Simulation summary

Q: What does r2SCANh give for triclinic Na₆Ni₃Sn₇O₂₀ (space group P-1, no. 2)?
A: The magnetic moment is 2.00 μB/formula unit.

Task: estimate the r²SCAN result for triclinic MnFe₄ (space group P-1, no. 2) (remark: another spin order may be lower).
Answer: magnetic moment 9.94 μB/formula unit

Q: What does r2SCAN+rVV10 give for rhombohedral LiOH (space group R3m, no. 160)?
A: The magnetic moment is 0.00 μB/formula unit.

Task: estimate the HSE06+D3 result for chalcopyrite AgFeSe2 (space group I-42d) (remark: in its own antiferromagnetic order).
Answer: magnetic moment 0.00 μB/formula unit

Q: What does GGA-PBEsol give for tetragonal Mg₆In₂N (space group P4/mmm, no. 123)?
A: The magnetic moment is 0.00 μB/formula unit.

Q: What does HSE give for calcite-type InBO₃?
A: The magnetic moment is 0.00 μB/formula unit.

Q: What does optB86b-vdW give for LaFeGe (space group I41md) (remark: not the ground state)?
A: The magnetic moment is 1.97 μB/formula unit.

Q: What does GGA-PBE give for rhombohedral LaInS₂ (space group R-3m, no. 166)?
A: The magnetic moment is 0.00 μB/formula unit.

Q: What does r²SCAN give for orthorhombic ReOsB₄ (space group Pmma, no. 51)?
A: The magnetic moment is 0.00 μB/formula unit.

Q: What does r2SCAN+rVV10 give for tetragonal CuGaSnSe₄ (space group I-4, no. 82)?
A: The magnetic moment is 0.00 μB/formula unit.

Q: What does r2SCAN+SOC give for rhombohedral KFeF₆ (space group R-3m, no. 166) (remark: another spin order may be lower)?
A: The magnetic moment is 3.00 μB/formula unit.

Q: What does GGA-PBE give for brown phase BaNd₂CuO₅ (remark: in its own antiferromagnetic order; 4f moments left out)?
A: The magnetic moment is 0.00 μB/formula unit.

Task: estimate the PBE0 result for szomolnokite (FeSO4·H2O) (space group C2/c) (remark: in its own antiferromagnetic order).
Answer: magnetic moment 0.00 μB/formula unit

Q: What does r²SCAN give for zeta-Mn2N (space group Pbcn) (remark: other calculations of this phase find no net moment)?
A: The magnetic moment is 4.96 μB/formula unit.

Task: estimate the r2SCANh result for trigonal ThSn₂O₆ (space group P-31m, no. 162).
Answer: magnetic moment 0.00 μB/formula unit

Q: What does r2SCAN+U give for monoclinic CsMoO(P₂O₇) (space group P2₁/c, no. 14) (remark: the magnetic order is undecided)?
A: The magnetic moment is 1.00 μB/formula unit.